Calculated properties

| formula | symmetry | theory | result |
|---|---|---|---|
| LiScVCl₆ | #163 | r2SCAN+U shifted to the HSE06 gap | static index of refraction (electronic only) 1.84; electronic dielectric constant 3.39; index of refraction n for 589 nm light 1.88; optical anisotropy Δn in the long-wavelength limit 0.046; Δn(589 nm) 0.061; Abbe value 23 |
| Rb₂Mn₃Br₈ | #166 | r2SCAN+U+rVV10 shifted to the HSE06 gap | direct absorption onset at α = 1 μm⁻¹ 5.01 eV; theoretical absorption threshold measured from the band-gap energy 0.80 eV; direct absorption onset at α = 10 μm⁻¹ 5.67 eV; direct absorption coefficient at 589 nm 0.00 per μm; ideal solar conversion efficiency of a 0.5 micron thick PV cell without phonon-assisted absorption 0.0 % |